Simulation summary

Task: estimate the r2SCAN+rVV10 result for Mn2BaO3 [#71].
Answer: ρ 5.93 g/cm^3 and atomisation energy per atom 5.25 eV/atom

Task: estimate the r2SCAN meta-GGA result for RuBaNa2O5 [#140].
Answer: ρ 4.31 g/cm^3, E_hull (compound itself excluded from the hull) 226 meV per atom, atomisation energy per atom 4.36 eV/atom and electronic DOS g(EF) 0.20 per eV per atom